Calculated properties

Q: What does PET-OMAD-S (machine-learned potential) give for Sr2MgSb2 (P-3m1)?
A: The volume of the unit cell is 167.1 Å³ and the number of atoms in the cell is 5.

Q: What does DFT-r2SCAN give for GaIn3P4 (R3m)?
A: The volume of the unit cell (hexagonal axes) is 584.0 Å³, the number of formula units Z is 3 and the volume per atom is 24.33 Å³.

Task: estimate the DFT-PBEsol result for hexagonal Li3P.
Answer: volume of the unit cell 114.8 Å³ and number of atoms in the cell 8

Q: What does DFT-r2SCAN give for PuK4O6 (R-3c)?
A: The volume of the unit cell (hexagonal axes, Z = 6) is 1204 Å³.

Q: What does revPBE give for CsCu4Se3 (P4/mmm)?
A: The volume of the unit cell (Z = 1) is 181.6 Å³.

Task: estimate the DFT (LDA) result for SbGaO3 (Cm).
Answer: volume of the unit cell (10 atoms) 123.7 Å³ and volume per atom 12.37 Å³

Task: estimate the DFT-PBE result for Lu2ScTiO6 (I4/m).
Answer: volume of the unit cell (Z = 2) 237.7 Å³

Task: estimate the r2SCANh result for 3R-InAgO2.
Answer: volume of the unit cell (hexagonal axes) 175.7 Å³ and number of atoms in the cell 12

Task: estimate the DFT-r2SCAN result for InLa3Mg2 (Cmmm).
Answer: volume of the unit cell 375.6 Å³ and number of atoms in the cell 12

Task: estimate the HSEsol result for AlLuSr2Li4SiN6 (Cm).
Answer: volume of the unit cell 367.2 Å³ and number of atoms in the cell 30

Q: What does PET-OMat-S (machine-learned potential) give for AlCoRuZr (F-43m)?
A: The volume of the unit cell (Z = 4) is 235.9 Å³.

Q: What does DFT-PBEsol give for Ni3Cu4 (C2/m)?
A: The volume of the unit cell is 155.3 Å³ and the number of formula units Z is 2.